First-principles data

Crystal & Space group & Method & Result \\
\hline
monoclinic Pr15InI16O80 & C2 & r²SCAN & cell volume (Z = 2) 3302 Å³ \\
hexagonal Ag4InGe & P-6m2 & GGA-PBE & cell volume (Z = 1) 115.3 Å³ \\
In2B3 & P21/c & r²SCAN & cell volume (80 atoms) 1251 Å³; volume per atom 15.64 Å³ \\
cubic GeTe & Fm-3m & GGA-PBE & cell volume (Z = 4) 217.1 Å³ \\
tetragonal ordered Cd0.25Zn0.75Se & P-4m2 & Stillinger-Weber (force field) & cell volume (8 atoms) 191.5 Å³; volume per atom 23.93 Å³ \\
tetragonal ordered Si0.75Ge0.25 & P-4m2 & SevenNet-l3i5 (machine-learned potential) & cell volume (4 atoms) 84.76 Å³ \\
orthorhombic Mg2Cd2ZnSe5 & Imm2 & GGA-PBEsol & cell volume 522.2 Å³; number of formula units Z 2 \\
VMoN2 & P63/mmc & r²SCAN & cell volume 76.08 Å³; number of formula units Z 2 \\